Calculated properties

Q: What does HSE06 give for Ga2Te5 in I4/m?
A: The conventional cell volume (14 atoms) is 456.6 Å³ and the volume per atom is 32.61 Å³.

Task: estimate the PET-OMAD-S (machine-learned potential) result for ZrPtSi in P4222, no. 93.
Answer: conventional cell volume (12 atoms) 227.3 Å³

Q: What does r²SCAN give for TlNbOF4 in C2, no. 5?
A: The conventional cell volume (14 atoms) is 288.5 Å³.

Q: What does r²SCAN0 give for Cs3Bi2I6Cl3 in P-3m1?
A: The conventional cell volume is 603.8 Å³, the number of formula units Z is 1 and the volume per atom is 43.13 Å³.

Task: estimate the EAM (force field) result for FeNi in R-3m, no. 166.
Answer: conventional cell volume (hexagonal axes) 63.69 Å³ and number of formula units Z 3

Task: estimate the optB88-vdW result for La3In4Ga in I4/mcm, no. 140.
Answer: conventional cell volume (Z = 4) 928.9 Å³

Q: What does r²SCAN give for MnPt in P4/mmm, no. 123?
A: The conventional cell volume is 29.54 Å³ and the number of atoms in the cell is 2.

Q: What does r²SCAN give for TiAu5 in P-62m?
A: The conventional cell volume is 102.8 Å³, the number of formula units Z is 1 and the volume per atom is 17.14 Å³.

Task: estimate the r²SCAN result for MgCo5Al4 in P4/mmm, no. 123.
Answer: conventional cell volume 117.2 Å³ and number of formula units Z 1

Q: What does r²SCAN+rVV10 give for Pr12Ni6Bi in Im-3, no. 204?
A: The conventional cell volume (Z = 2) is 1033 Å³.

Task: estimate the r²SCAN+rVV10 result for HgMoSe2 in P-6m2, no. 187.
Answer: conventional cell volume (4 atoms) 89.72 Å³

Q: What does r²SCAN give for CdHgGeTe4 in C2, no. 5?
A: The conventional cell volume (14 atoms) is 495.0 Å³.

Q: What does r²SCAN give for NiPt3Si4Ge4 in P4/mmm, no. 123?
A: The conventional cell volume (12 atoms) is 196.1 Å³.

Q: What does PET-OMat-S (machine-learned potential) give for Cs2AgAuCl6 in Fm-3m?
A: The conventional cell volume is 1134 Å³ and the number of formula units Z is 4.

Task: estimate the r²SCAN result for MgClF in Pmmn, no. 59.
Answer: conventional cell volume 108.4 Å³ and number of formula units Z 2

Task: estimate the HSE06 result for CsCaAs in P4/nmm, no. 129.
Answer: conventional cell volume (Z = 2) 224.3 Å³

Task: estimate the r²SCAN result for Ba3CaAg4 in P4/mmm.
Answer: conventional cell volume 252.8 Å³ and number of atoms in the cell 8

Task: estimate the r²SCAN result for Mn2NiCuSb2 in F-43m, no. 216.
Answer: conventional cell volume (96 atoms) 1720 Å³ and volume per atom 17.92 Å³

Q: What does r²SCAN+U give for Ca2FeTaO6 in P21/m, no. 11?
A: The conventional cell volume is 234.8 Å³ and the number of atoms in the cell is 20.

Q: What does r²SCAN give for Na3As in P63/mmc, no. 194?
A: The conventional cell volume is 197.4 Å³ and the number of formula units Z is 2.

Q: What does r²SCAN give for Pd in R-3m, no. 166?
A: The conventional cell volume (hexagonal axes) is 134.7 Å³, the number of atoms in the cell is 9 and the volume per atom is 14.97 Å³.

Task: estimate the GGA-PBEsol result for Ta2VC2 in R-3m, no. 166.
Answer: conventional cell volume (hexagonal axes) 175.0 Å³ and number of formula units Z 3

Task: estimate the r²SCAN result for Ag2In3 in C2/m, no. 12.
Answer: conventional cell volume (Z = 2) 216.2 Å³

Task: estimate the r²SCAN result for Nd3Cu2Ga3 in Cmcm, no. 63.
Answer: conventional cell volume 695.4 Å³ and number of formula units Z 4